Q: What does r²SCAN give for tetragonal Cu<sub>2</sub>FeInS<sub>4</sub> (I-42m)?
A: The formation energy is -0.6 eV/atom.

Q: What does r²SCAN give for Pd3B (P6322)?
A: The field gradient Vzz (Pd) is 3.15 ×10²¹ V/m², the field gradient's asymmetry (Pd) is 0.56, the quadrupole coupling size (Pd) is 50.3 MHz, the highest NQR line (Pd) is 14.3 MHz, the field gradient Vzz (B) is 0.06 ×10²¹ V/m² and the field gradient's asymmetry (B) is 0.00.

Task: estimate the GGA-PBEsol result for trigonal Mn<sub>3</sub>Co<sub>4</sub>Ge<sub>2</sub> (P-3m1).
Answer: theoretical band gap 0.0 eV

Task: estimate the r2SCAN+rVV10 with HSE06 band edges result for Ba<sub>i</sub> in orthorhombic Ba<sub>2</sub>CaBi<sub>2</sub> (Cmc2<sub>1</sub>) (defect formation energy minimized over growth conditions) (remark: further charges may be stable).
Answer: formation energy with Fermi level at valence band top (charge +2) -1.02 eV and formation energy with Fermi level at valence band top (charge +1) 0.14 eV

Task: estimate the r2SCAN+rVV10 result for K6SrBr8 (Fm-3m).
Answer: nearest neighbours (Sr–Br) 3.04 Å and nearest neighbours (K–Br) 3.27 Å

Q: What does r²SCAN give for monoclinic AgAu<sub>5</sub>Sb<sub>6</sub> (C2/m)?
A: The states at the Fermi level per eV per atom of its element (Ag 4d) is 0.079, the states at the Fermi level per eV per atom of its element (Au 5d) is 0.13, the states at the Fermi level per eV per atom of its element (Sb 5s) is 0.035 and the states at the Fermi level per eV per atom of its element (Sb 5p) is 0.67.

Task: estimate the r2SCAN+rVV10 shifted to the HSE06 gap result for rhombohedral PaOBr (R-3m).
Answer: theoretical onset above band gap 0.00 eV, onset of direct absorption at 10 per μm 1.09 eV, direct absorption at 589 nm 40 per μm and efficiency of an ideal solar cell 0.5 μm thick by direct absorption 32.0 %

Task: estimate the r2SCAN shifted to the HSE06 gap result for trigonal CsLiRuF<sub>6</sub> (P312).
Answer: refractive index at long wavelengths 1.51, electronic permittivity 2.29, refractive index at 589 nm 1.53, birefringence at long wavelengths 0.007, birefringence at 589 nm 0.009 and onset of direct absorption at 1 per μm 2.58 eV

Task: estimate the r²SCAN result for tetragonal Al<sub>2</sub>CS (I-42d).
Answer: powder d 7.49 pm/V, largest d with pump and harmonic polarised alike 10.2 pm/V and Miller ratio 0.059 pm/V

Q: What does r²SCAN give for BiVO4 (Cmcm)?
A: The elastic constant (C11) is 154 GPa, the elastic constant (C12) is 39.8 GPa, the elastic constant (C13) is 80.9 GPa, the elastic constant (C22) is 54.2 GPa, the elastic constant (C23) is 34.2 GPa and the elastic constant (C33) is 125 GPa.

Task: estimate the r2SCAN and r2SCAN+rVV10 result for monoclinic lithium tetrabromogallate (LiGaBr<sub>4</sub>) (P2<sub>1</sub>/c).
Answer: electronic permittivity 3.25, ionic permittivity 2.76, refractive index 1.80, birefringence 0.060, reflectance below the gap 0.082 and electronic polarisability 17.1 Å³ per formula unit

Task: estimate the r²SCAN result for tetragonal V<sub>8</sub>Au (I4/mmm) ((001) biaxial strain, ε = -2%) (remark: without LO-TO splitting).
Answer: highest zone-center phonon frequency 349 cm-1

Q: What does r2SCAN+D3(BJ) give for tetragonal Cu<sub>2</sub>Bi<sub>2</sub>O<sub>2</sub>SSe (P4mm) (+1.2% uniaxial strain parallel to [001])?
A: The lattice constant a is 3.859 Å, the lattice constant c is 8.843 Å, the density is 8.674 g/cm³, the mean distance to the nearest neighbour is 2.349 Å, the shortest distance from S to its first shell of neighbours is 2.348 Å and the longest distance from S to its first shell of neighbours is 2.348 Å.

Q: What does r²SCAN give for cubic BaNi<sub>4</sub>F<sub>12</sub> (Im-3)?
A: The least plasma energy over polarisations is 2.51 eV, the ratio of the second-greatest to the greatest of the three principal plasma energies is 1, the share of sunlight that a flat surface absorbs is 65 %, the transmittance of daylight through a film 200 nm thick is 52 %, the plasmonic quality −ε1/ε2 at 555 nm is 0.00 and the reflectance at 555 nm is 0.00 %.

Task: estimate the r2SCAN+D3(BJ) result for trigonal ScSb<sub>5</sub>Te<sub>9</sub> (P3m1).
Answer: theoretical band gap 0.4 eV

Q: What does SevenNet-0 (machine-learned potential) give for tetragonal Hf<sub>4</sub>NiCu (P4/mmm)?
A: The volume is 19 Å³/atom.

Task: estimate the r²SCAN result for LaHgGa (P63mc).
Answer: density 8.95 g/cm³, energy above competing phases 15 meV/atom and states at Fermi level 0.07 per eV per atom

Task: estimate the ensemble Monte Carlo (on r2SCAN's valleys corrected by HSE06, with an input set by hand) result for chalcopyrite MgSnAs2 (I-42d) (bands: hse06, direction: fastest, kelvin: 600, field: 100, length: 50, alpha: 0.68) (remark: with an input chosen by hand).
Answer: maximum drift velocity of electrons at 600 K 1.179 10⁷ cm/s, field at which electrons reach 90% of their maximum velocity at 600 K 6.3 kV/cm, field at the electrons' peak velocity at 600 K 8.4 kV/cm, fall of the electrons' velocity between the field of its maximum and twice that field at 600 K 37 %, drift velocity of electrons at 100 kV/cm and 600 K 0.31 10⁷ cm/s and mean energy of electrons at 100 kV/cm and 600 K 0.681 eV

Q: What does r²SCAN give for SbO(SO4) (P-1)?
A: The electron mass (at 10° from c) is 0.24 m_e, the electron mass (at 22° from [11−1]) is 0.93 m_e and the electron mass (at 17° from [1−10]) is 5.7 m_e.

Q: What does r2SCAN+rVV10 give for an actinium dihydride (111) [Fm-3m]/BaCu<sub>2</sub>S<sub>2</sub>(101) [Pnma] stack (remark: this method failed a lab check: work of separation)?
A: The work of separation is 1.21 J/m².

Q: What does PET-OMAD-S (machine-learned potential) give for tetragonal platinum(II) sulfide?
A: The shear modulus (Hill average) is 29.21 GPa, the Young's modulus (Hill average) is 81.75 GPa, the elastic constant C11 is 183.2 GPa, the elastic constant C12 is 66.98 GPa, the elastic constant C13 is 129.3 GPa and the elastic constant C33 is 290.9 GPa.

Q: What does vdW-DF give for cubic tellurium hexafluoride (TeF<sub>6</sub>) (Im-3m) (at 6 gigapascals)?
A: The mean electron effective mass is 0.64 m_e.

Task: estimate the r2SCAN+U result for the (100) facet of piemontite (Ca<sub>2</sub>MnAl<sub>2</sub>Si<sub>3</sub>O<sub>12</sub>(OH)) (terminated by Ca over O, O and O).
Answer: moment within spheres of topmost atoms (Mn) 3.31 μB

Task: estimate the r²SCAN result for orthorhombic Ba<sub>3</sub>Zn<sub>2</sub>In<sub>3</sub> (Cmcm).
Answer: mean interband ε2 from 800 to 2500 nm 25